1. Na4Sb2O5 (space group P-1): DFT (r2SCAN) conventional cell volume (22 atoms) 334.4 Å³
2. Na5H4Cl (space group Immm): DFT (r2SCAN) unit cell volume (20 atoms) 321.4 Å³
3. Ta2OsC3 (space group P-62m): DFT (r2SCAN) unit-cell volume 69.84 Å³, number of formula units Z 1
4. Zn2HgMg2Se5 (space group I-4m2): hybrid DFT (HSE06) unit cell volume 513.0 Å³, number of formula units Z 2
5. Mn3MgTe4 (space group P4/nmm): r2SCAN+rVV10 unit cell volume (Z = 6) 1345 Å³
6. yttrium oxybromide (space group P4/nmm): rev-vdW-DF2 unit cell volume (Z = 2) 122.2 Å³, volume per atom 20.36 Å³
7. Nb3Te (space group Pm-3n): DFT-PBEsol unit cell volume 142.6 Å³, number of atoms in the cell 8
8. In5Sn (space group R32): PET-MAD-S 1.6 (machine-learned potential) cell volume V (hexagonal axes) 472.9 Å³, number of formula units Z 3